Calculated properties

r²SCAN predicts that tetragonal ThCuSbO (space group No. 129) has a magnetic moment of 0.00 μB per atom.

HSE06 predicts that CuFeO(AsO4) (space group C2/c) has a magnetic moment of 0.00 μB per atom.

r²SCAN predicts that hexagonal Hf2ZnN (hafnium zinc nitride) (space group No. 194) has a magnetic moment of 0.00 μB per atom.

r²SCAN predicts that trigonal CdAs2O6 (space group No. 162) has a magnetic moment of 0.00 μB per atom.

r²SCAN+rVV10 predicts that trigonal TaPb4Se2 (tantalum lead selenide) (space group No. 156) has a magnetic moment of 0.00 μB per atom.

r²SCAN gives tetragonal LuSe2 (lutetium selenide) (space group No. 129) a magnetic moment of 0.00 μB per atom.

r²SCAN+U gives triclinic KMn5O10 (potassium manganese oxide) (space group No. 2) a magnetic moment of 0.00 μB per atom.

r²SCAN+rVV10 gives Pr2AlSb4 (space group P-4m2) (remark: 4f moments left out) a magnetic moment of 0.00 μB per atom.

r²SCAN gives tetragonal BaMgAs (barium magnesium arsenide) (space group No. 139) a magnetic moment of 0.00 μB per atom.

r²SCAN gives orthorhombic Re3BeAlSi4 (rhenium beryllium aluminum silicide) (space group No. 44) a magnetic moment of 0.00 μB per atom.

r²SCAN+rVV10 gives orthorhombic GdO(NO3) (space group No. 39) a magnetic moment of 0.00 μB per atom.

r²SCAN+rVV10 predicts that tetragonal Cs3CdI5 (cesium cadmium iodide) (space group No. 140) has a magnetic moment of 0.00 μB per atom.

r²SCAN predicts that cubic Ti3As (titanium arsenide) (space group No. 223) has a magnetic moment of 0.59 μB per atom.

r²SCAN+rVV10 predicts that orthorhombic Zr2BeN (zirconium beryllium nitride) (space group No. 63) has a magnetic moment of 0.00 μB per atom.

r²SCAN gives tetragonal RhAsO4 (space group No. 109) a magnetic moment of 0.00 μB per atom.

r²SCAN predicts that Cs2Sn4Se9 (space group C2) has a magnetic moment of 0.00 μB per atom.